| Compound | Space group | System | Functional | Remark | Result |
|---|---|---|---|---|---|
| Sn2InZnBa | I-4m2 | - | r2SCAN meta-GGA | - | absorptive part of the interband relative permittivity at 0.5 eV 32; absorptive part of the interband relative permittivity at 0.75 eV 37; absorptive part of the interband relative permittivity at 1 eV 31; absorptive part of the interband relative permittivity at 1.25 eV 27; absorptive part of the interband relative permittivity at 1.5 eV 26; absorptive part of the interband relative permittivity at 2 eV 31 |
| ScLaS3 | Pnma | - | r2SCAN + SOC | - | r²SCAN bandgap including SOC 0.53 eV |
| WTa2Zr2C5 | C2/m | Si at the C position (next to 3 Ta and 3 Zr), 1 out of 15 | optB88-vdW | doubtful: it includes the strain energy of another functional's geometry | energy of substitution 3.50 eV |
| NaAu3Sn4 | P63mc | - | r2SCAN meta-GGA | - | formation energy -0.19 eV atom⁻¹ |
| CdMg4S5(1110) surface | I-4m2 | outermost layer CdMg4S5, subsurface CdMg4S5, from the bulk band edges | HSE06 hybrid DFT | - | E_vac − E_CBM 3.25 eV |
| Cr3Sr5F19 | P1 | - | r2SCAN+U | - | elastic constant C45 -2.6 GPa; elastic constant C46 1.3 GPa; elastic constant C56 3.0 GPa |
| In2Mg6N | P4/mmm | - | r2SCAN meta-GGA | - | shear modulus 35.6 GPa; elastic modulus 88.7 GPa; Poisson ratio (ν) 0.24; D_calc 3.78 g/cm3; modulus of hydrostatic compression 57.8 GPa; universal anisotropic index 0.76 |
| CaNiAsN | P4/nmm | - | r2SCAN meta-GGA | - | volume dependence of the magnetic moment, ∂ln m/∂ln V 3.58; modulus of hydrostatic compression 110 GPa |
| SnMn2MgO6 | R3 | - | vdW-DF-cx | - | calculated VBM–CBM gap 0.17 eV |
| MoLaN3 | R3c | - | r2SCAN meta-GGA | - | powder SHG coefficient 71.8 pm/V; maximum second-order NLO coefficient d for co-polarized fundamental and SH waves 98.2 pm/V; nonlinear optical Miller delta δM 0.057 pm/V |
| C17H22N2O2 | P1 | - | r2SCAN+rVV10 | - | elastic constant C24 -1.3 GPa; elastic constant C25 -0.1 GPa; elastic constant C26 0.5 GPa; elastic constant C34 0.6 GPa; elastic constant C35 0.8 GPa; elastic constant C36 1.5 GPa |
| SrIn2I4 | C2/m | - | r2SCAN+rVV10 | - | lowest q = 0 optical phonon frequency ν_opt (minus sign if imaginary) 26.47 1/cm |
| PaPbLi2Cl8 | P-1 | - | r2SCAN+rVV10 | - | net spin moment 0.08 Bohr magnetons per atom |
| Ba2Mg3Ge4 | C2/m | - | r2SCAN meta-GGA | - | elastic constant C46 3.1 GPa |
| Ca3BaGe4O12 | Pm | -1.2% (100) biaxial strain | GGA-PBEsol | - | energy difference ΔE with respect to the unstrained lattice 3.530 meV atom⁻¹; mean in-plane stress σ∥ (positive = tensile) -4.146 GPa |
| V3W2O12 | Pbcn | - | r2SCAN+U | - | site-projected magnetic moment of W 0.34 μB |
| HfScN2 | R-3m | neutral vacancy on the Hf sublattice, 28-atom cell, chemical potentials of the pure elements | HSE06 hybrid DFT | doubtful: it includes the strain energy of another functional's geometry | ΔEf 3.09 eV |
| scheelite-type holmium orthovanadate(001) surface | - | film 5.5 angstroms in thickness | HSE06 hybrid DFT | - | largest atomic spin magnetic moment 3.940 μB |
| Zn5Rh2Mg5 | C2/m | - | r2SCAN meta-GGA | - | hyperbolic bandwidth 0.00 eV; mean interband ε″ (800–2500 nm) 31 |
| PuThBr5 | P2_1/m | - | r2SCAN+rVV10 | - | Th 6d PDOS per atom integrated over occupied states 2.1; occupied Th 6d band center relative to the Fermi level -4.45 eV; Th 5f PDOS per atom integrated over occupied states 0.6; occupied Th 5f band center relative to the Fermi level -2.89 eV; Pu 6d PDOS per atom integrated over occupied states 1.8; Pu 5f PDOS per atom integrated over occupied states 5.6 |
| Fm-3m KF (100) on a Pbam Bi2Al4O9 (010) substrate | - | - | r2SCAN+rVV10 | - | work of separation per unit area 0.243 J/m2; shortest nearest-neighbour distance across the interface 2.38 angstrom; interface dipole (ID) -0.375 eV |
| TiAl2Br8 | Pnnm | temperature: 300 K | r2SCAN+U+rVV10 | - | lattice contribution to the thermal conductivity along a within one grain of size 100 nm 1.1 W m-1 K-1; κL ∥ b (within one 100 nm grain) 0.42 W m-1 K-1; intragranular κ_lat along the c axis (grain size 100 nm) 0.22 W m-1 K-1 |
| ZrSiP2 | Pm | - | r2SCAN meta-GGA | - | elastic constant C11 195 GPa; elastic constant C12 77.8 GPa; elastic constant C13 64.9 GPa; elastic constant C22 249 GPa; elastic constant C23 59.8 GPa; elastic constant C33 239 GPa |
| Nb5Ba6S17 | P1 | - | r2SCAN+rVV10 | - | mean Bader charge on barium atoms 1.55 e; mean Bader charge on niobium atoms 1.88 e; mean Bader charge on sulfur atoms -1.10 e |